tetragonal silver tetrathioarsenate [I$\bar{4}$2m, No. 121] by PBEsol (remark: doubtful: the gap is so narrow that the bands may be inverted) -> orientationally averaged effective hole mass (harmonic average) 0.137 m0
cubic barium metatitanate [Pm$\bar{3}$m, No. 221] by r2SCAN (remark: doubtful) -> orientationally averaged effective hole mass (harmonic average) 1.188 m0
tetragonal Cu$_2$HgTiS$_4$ [I$\bar{4}$2m, No. 121], +0.75% axial strain in the [100] direction by WC (remark: doubtful) -> orientationally averaged effective hole mass (harmonic average) 0.607 m0
orthorhombic BaPbHf$_2$O$_6$ [Imm2, No. 44] by r2SCAN (remark: doubtful) -> orientationally averaged effective hole mass (harmonic average) 1.142 m0
VIn3O4Cl4 [Fmm2] by BEEF-vdW (remark: doubtful) -> orientationally averaged effective hole mass (harmonic average) 3.264 m0
K2AgOI [P4/mmm] by TASK (remark: doubtful) -> orientationally averaged effective hole mass (harmonic average) 1.621 m0
rhombohedral Ca$_3$Zn$_3$BiP$_2$H$_3$ [R3, No. 146] by WC -> orientationally averaged effective hole mass (harmonic average) 0.345 m0
rhombohedral CrGeF$_6$ [R$\bar{3}$, No. 148] by HSE06 -> orientationally averaged effective hole mass (harmonic average) 2.379 m0, highest spin moment of any atom 3.684 Bohr magnetons
monoclinic Cd$_3$Zn$_2$Se$_3$Te$_2$ [Cm, No. 8] by r2SCAN -> orientationally averaged effective hole mass (harmonic average) 0.267 m0